DFT results

* Ba8HfTi7O24 (space group I4mm), (110) surface, ending in half a plane of O over Ba4HfTi3O4, from the bulk band edges: r²SCAN CBM depth below vacuum 4.02 eV
* Ge3N4 (space group I-43d), (100) surface, ending in half a plane of N over 2 Ge, from the bulk band edges: r²SCAN CBM depth below vacuum 4.11 eV
* Gd3La5O12(01-1) (space group P1, No. 1), outermost layer LaO2, subsurface LaGdO2 and O, from the bulk band edges: HSE06 CBM depth below vacuum 0.10 eV
* HfO4Zr(100) (space group P21/c, No. 14), outermost layer O, subsurface Zr, from the bulk band edges: HSE06 CBM depth below vacuum 2.21 eV
* O3Sr2Zn(101) (space group Pnma, No. 62), outermost layer Sr, subsurface 2 O and Sr, from the bulk band edges: HSE06 CBM depth below vacuum -0.94 eV
* PSe (space group P21/c), (001) surface, ending in P over Se, from the bulk band edges: HSE06 CBM depth below vacuum 3.19 eV
* AgGaTeSe (space group I212121), (101) surface, ending in Ag over Se, from the bulk band edges: r2SCAN+rVV10 CBM depth below vacuum 4.52 eV
* high-pressure cubic F2Pd(111), outermost layer 3 F, subsurface F, from the bulk band edges: r²SCAN CBM depth below vacuum 5.55 eV
* SSiTe (space group P21/c, No. 14), two-dimensional (2D) nanosheet, 2L: LDA CBM depth below vacuum 3.85 eV
* In2S3Si(010) (space group P-1, No. 2), outermost layer In, subsurface InS2, from the bulk band edges: r2SCAN+rVV10 CBM depth below vacuum 3.28 eV
* Ba2MgAsSb (space group Cmc21), (100) surface, 4.7 Å film: HSE06 CBM depth below vacuum 1.36 eV
* Ca4O6Pt(01-12) (space group R-3c, No. 167), outermost layer half a plane of Ca, subsurface O, O, Ca and PtO, from the bulk band edges: r²SCAN CBM depth below vacuum -0.47 eV